DFT results

DFT (r2SCAN) predicts that tetragonal Co$_{4}$Rh$_{5}$ [I4/mmm] has a field gradient Vzz (Co) of 0.44 ×10²¹ V/m², a field gradient's asymmetry (Co) of 0.51, a quadrupole coupling size (Co) of 4.43 MHz and a highest NQR line (Co) of 0.924 MHz.
r²SCAN+rVV10 predicts that monoclinic BiSnSe$_{2}$I [P2$_{1}$/m] has a field gradient Vzz (Bi) of 6.55 ×10²¹ V/m², a field gradient's asymmetry (Bi) of 0.57, a quadrupole coupling size (Bi) of 66.8 MHz, a highest NQR line (Bi) of 10.8 MHz, a field gradient Vzz (Sn) of 13.2 ×10²¹ V/m² and a field gradient's asymmetry (Sn) of 0.83.
DFT (r2SCAN) gives Zr2FeAu [P4/mmm] a field gradient Vzz (Zr) of 0.70 ×10²¹ V/m², a field gradient's asymmetry (Zr) of 0.00, a quadrupole coupling size (Zr) of 2.96 MHz, a highest NQR line (Zr) of 0.889 MHz, a field gradient Vzz (Fe) of 1.76 ×10²¹ V/m² and a field gradient's asymmetry (Fe) of 0.00.
DFT (r2SCAN) predicts that tetragonal ThMn$_{4}$Al$_{8}$ [I4/mmm] has a field gradient Vzz (Th) of 10.8 ×10²¹ V/m², a field gradient's asymmetry (Th) of 0.00, a quadrupole coupling size (Th) of 815 MHz, a highest NQR line (Th) of 245 MHz, a field gradient Vzz (Mn) of -2.87 ×10²¹ V/m² and a field gradient's asymmetry (Mn) of 0.62.
DFT (r2SCAN) gives hexagonal CaNi$_{2}$Zn$_{3}$ [P6/mmm] a field gradient Vzz (Ca) of 5.18 ×10²¹ V/m², a field gradient's asymmetry (Ca) of 0.00, a quadrupole coupling size (Ca) of 5.11 MHz, a highest NQR line (Ca) of 1.09 MHz, a field gradient Vzz (Ni) of 2.46 ×10²¹ V/m² and a field gradient's asymmetry (Ni) of 0.00.
DFT (r2SCAN) predicts that trigonal K$_{3}$Li(SeO$_{3}$)$_{2}$ [P-3m1] has a field gradient Vzz (Li) of 0.00 ×10²¹ V/m², a field gradient Vzz (Se) of -32.4 ×10²¹ V/m², a field gradient's asymmetry (Se) of 0.00, a field gradient Vzz (O) of 13.9 ×10²¹ V/m², a field gradient's asymmetry (O) of 0.10 and a quadrupole coupling size (O) of 8.61 MHz.
DFT (r2SCAN) gives tetragonal Nb$_{5}$Pd$_{4}$P$_{4}$ [I4/m] a field gradient Vzz (P) of 1.35 ×10²¹ V/m² and a field gradient's asymmetry (P) of 0.78.
r²SCAN+U gives monoclinic NaSr$_{3}$MoO$_{6}$ [C2/c] a field gradient Vzz (Na) of -1.65 ×10²¹ V/m², a field gradient's asymmetry (Na) of 0.04, a quadrupole coupling size (Na) of 4.14 MHz, a highest NQR line (Na) of 2.07 MHz, a field gradient Vzz (Mo) of 9.87 ×10²¹ V/m² and a field gradient's asymmetry (Mo) of 0.36.
DFT (r2SCAN) gives LaAuZn2In [I-4m2] a field gradient Vzz (La) of 3.85 ×10²¹ V/m², a field gradient's asymmetry (La) of 0.00, a quadrupole coupling size (La) of 19.2 MHz, a highest NQR line (La) of 4.11 MHz and a field gradient Vzz (Zn) of 0.67 ×10²¹ V/m².
r²SCAN+U gives monoclinic NaZr$_{2}$TiF$_{11}$ [C2/m] a field gradient Vzz (Na) of 1.69 ×10²¹ V/m², a field gradient's asymmetry (Na) of 0.30, a quadrupole coupling size (Na) of 4.26 MHz, a highest NQR line (Na) of 2.16 MHz, a field gradient Vzz (Zr) of 7.22 ×10²¹ V/m² and a field gradient's asymmetry (Zr) of 0.55.
DFT (r2SCAN) predicts that cubic Y$_{3}$Co$_{4}$Si$_{4}$ [I-43m] has a field gradient Vzz (Si) of -4.33 ×10²¹ V/m² and a field gradient's asymmetry (Si) of 0.00.
r²SCAN+U gives Tl3Cu2F7 [I4/mmm] a field gradient Vzz (Cu) of 28.5 ×10²¹ V/m², a field gradient's asymmetry (Cu) of 0.00, a quadrupole coupling size (Cu) of 152 MHz and a highest NQR line (Cu) of 75.8 MHz.
r²SCAN+U gives triclinic CuCd$_{2}$(PO$_{4}$)$_{2}$ [P-1] a field gradient Vzz (P) of -1.53 ×10²¹ V/m² and a field gradient's asymmetry (P) of 0.58.
DFT (r2SCAN) gives orthorhombic K$_{2}$C$_{3}$O$_{3}$N$_{3}$H (dipotassium cyanurate) [Cmcm] a field gradient Vzz (K) of 0.90 ×10²¹ V/m², a field gradient's asymmetry (K) of 0.56, a quadrupole coupling size (K) of 1.31 MHz, a highest NQR line (K) of 0.689 MHz, a field gradient Vzz (H) of 2.98 ×10²¹ V/m² and a field gradient's asymmetry (H) of 0.17.
DFT (r2SCAN) predicts that monoclinic ZnSiP [C2/m] has a field gradient Vzz (Zn) of 12.6 ×10²¹ V/m², a field gradient's asymmetry (Zn) of 0.06, a quadrupole coupling size (Zn) of 37.1 MHz, a highest NQR line (Zn) of 11.1 MHz, a field gradient Vzz (Si) of 1.75 ×10²¹ V/m² and a field gradient's asymmetry (Si) of 0.23.
r²SCAN+U gives trigonal KCoTc$_{2}$O$_{8}$ [P-3] a field gradient Vzz (K) of -1.11 ×10²¹ V/m², a field gradient's asymmetry (K) of 0.00, a quadrupole coupling size (K) of 1.62 MHz, a highest NQR line (K) of 0.812 MHz, a field gradient Vzz (Co) of 8.65 ×10²¹ V/m² and a field gradient's asymmetry (Co) of 0.00.
DFT (r2SCAN) predicts that ErCuS2 [Pnma] has a field gradient Vzz (Cu) of -3.09 ×10²¹ V/m², a field gradient's asymmetry (Cu) of 0.08, a quadrupole coupling size (Cu) of 16.4 MHz and a highest NQR line (Cu) of 8.22 MHz.
r²SCAN+U gives orthorhombic CaVO$_{3}$ a field gradient Vzz (Ca) of -2.12 ×10²¹ V/m², a field gradient's asymmetry (Ca) of 0.25, a quadrupole coupling size (Ca) of 2.09 MHz, a highest NQR line (Ca) of 0.444 MHz, a field gradient Vzz (V) of -4.01 ×10²¹ V/m² and a field gradient's asymmetry (V) of 0.99.
DFT (r2SCAN) predicts that AlZnLa3S7 [P6_3] has a field gradient Vzz (La) of 9.19 ×10²¹ V/m², a field gradient's asymmetry (La) of 0.77, a quadrupole coupling size (La) of 45.8 MHz, a highest NQR line (La) of 9.18 MHz, a field gradient Vzz (Zn) of 16.2 ×10²¹ V/m² and a field gradient's asymmetry (Zn) of 0.00.
DFT (r2SCAN) predicts that Ag8SnSe6 [Pmn21] has a field gradient Vzz (Sn) of 2.96 ×10²¹ V/m² and a field gradient's asymmetry (Sn) of 0.03.
DFT (r2SCAN) gives orthorhombic Ba$_{2}$Ga$_{5}$Ge [Cmcm] a field gradient Vzz (Ge) of -9.23 ×10²¹ V/m², a field gradient's asymmetry (Ge) of 0.54, a quadrupole coupling size (Ge) of 43.8 MHz and a highest NQR line (Ge) of 7.12 MHz.
DFT (r2SCAN) predicts that monoclinic Sc$_{2}$CoSb [P2$_{1}$/m] has a field gradient Vzz (Co) of 6.20 ×10²¹ V/m², a quadrupole coupling size (Co) of 63.0 MHz, a highest NQR line (Co) of 13.5 MHz, a field gradient Vzz (Sb) of 8.63 ×10²¹ V/m² and a field gradient's asymmetry (Sb) of 0.23.
DFT (r2SCAN) gives monoclinic Pd$_{4}$Pt$_{2}$In [C2/m] a field gradient Vzz (In) of -1.46 ×10²¹ V/m², a field gradient's asymmetry (In) of 0.22, a quadrupole coupling size (In) of 27.3 MHz and a highest NQR line (In) of 4.53 MHz.
DFT (r2SCAN) predicts that monoclinic LaYMo$_{2}$C$_{3}$ [Cm] has a field gradient Vzz (La) of -15.9 ×10²¹ V/m², a field gradient's asymmetry (La) of 0.35, a quadrupole coupling size (La) of 79.2 MHz, a highest NQR line (La) of 16.8 MHz, a field gradient Vzz (Y) of -6.00 ×10²¹ V/m² and a field gradient's asymmetry (Y) of 0.60.
DFT (r2SCAN) predicts that monoclinic Ca$_{16}$Mg$_{12}$Al [Cm] has a field gradient Vzz (Al) of 0.95 ×10²¹ V/m², a field gradient's asymmetry (Al) of 0.96, a quadrupole coupling size (Al) of 3.37 MHz and a highest NQR line (Al) of 0.896 MHz.
DFT (r2SCAN) gives triclinic TlHg$_{2}$InF$_{8}$ [P-1] a field gradient Vzz (Tl) of 6.39 ×10²¹ V/m², a field gradient's asymmetry (Tl) of 0.77, a field gradient Vzz (In) of 11.6 ×10²¹ V/m², a field gradient's asymmetry (In) of 0.46, a quadrupole coupling size (In) of 217 MHz and a highest NQR line (In) of 35.5 MHz.
DFT (r2SCAN) predicts that hillite Ca$_{2}$Zn(PO$_{4}$)$_{2}$·2H$_{2}$O has a field gradient Vzz (Ca) of 2.13 ×10²¹ V/m², a field gradient's asymmetry (Ca) of 0.75, a quadrupole coupling size (Ca) of 2.10 MHz, a highest NQR line (Ca) of 0.423 MHz, a field gradient Vzz (Zn) of -5.71 ×10²¹ V/m² and a field gradient's asymmetry (Zn) of 0.36.
DFT (r2SCAN) gives tetragonal V$_{3}$Ga (vanadium-gallium) [P4/mmm] a field gradient Vzz (Ga) of 3.64 ×10²¹ V/m², a field gradient's asymmetry (Ga) of 0.00, a quadrupole coupling size (Ga) of 15.1 MHz and a highest NQR line (Ga) of 7.53 MHz.
r²SCAN+rVV10 gives rhombohedral PbInI$_{3}$ [R-3] a field gradient Vzz (I) of -21.6 ×10²¹ V/m², a field gradient's asymmetry (I) of 0.36, a quadrupole coupling size (I) of 359 MHz and a highest NQR line (I) of 105 MHz.
DFT (r2SCAN) gives Ca2Au2Hg3 [Cmmm] a field gradient Vzz (Ca) of 0.71 ×10²¹ V/m², a field gradient's asymmetry (Ca) of 0.15, a quadrupole coupling size (Ca) of 0.704 MHz and a highest NQR line (Ca) of 0.151 MHz.
DFT (r2SCAN) predicts that tetragonal CoRhPt [I4mm] has a field gradient Vzz (Co) of 3.54 ×10²¹ V/m², a field gradient's asymmetry (Co) of 0.00, a quadrupole coupling size (Co) of 36.0 MHz, a highest NQR line (Co) of 7.71 MHz and a field gradient's asymmetry (Rh) of 0.00.
DFT (r2SCAN) gives monoclinic Y$_{6}$Ge$_{2}$SbS$_{3}$ [C2/m] a field gradient Vzz (Ge) of 0.92 ×10²¹ V/m², a field gradient's asymmetry (Ge) of 0.31, a quadrupole coupling size (Ge) of 4.38 MHz, a highest NQR line (Ge) of 0.724 MHz, a field gradient Vzz (Sb) of 2.50 ×10²¹ V/m² and a field gradient's asymmetry (Sb) of 0.61.